Simulation summary

rVV10 predicts that Pb3Si (space group P3m1) has a conventional cell volume of 148.6 Å³ and a number of atoms in the cell of 4. PET-MAD-S 1.6 (machine-learned potential) gives Pb3CaTe4 (space group Cmmm) a conventional cell volume of 551.4 Å³ and a number of formula units Z of 2. rev-vdW-DF2 predicts that AgTe5 (space group Cmcm) has a conventional cell volume (24 atoms) of 713.0 Å³ and a volume per atom of 29.71 Å³. r2SCAN gives CeErS3 (space group P2_1/m) a conventional cell volume of 922.8 Å³ and a number of atoms in the cell of 40.